DFT results

CoMnO$_2$(BO$_3$) (P2$_1$/c, No. 14) was studied in r²SCAN, where its net moment equals 0.00 μB per atom.

Within r2SCAN+rVV10, Sr$_2$AgGe (Amm2, No. 38) (remark: the magnetic order is undecided) is found to have a net moment of 0.06 μB per atom.